First-principles data

Within DFT-r2SCAN, LiTaTeO6 [R3, No. 146] is found to have a stabilization energy due to electron self-trapping of 0.30 eV, a separation between the self-trapped electron level and the bottom of the conduction band of 1.33 eV and a self-trapping energy E_ST of an electron polaron on a metal or metalloid atom of 0.30 eV.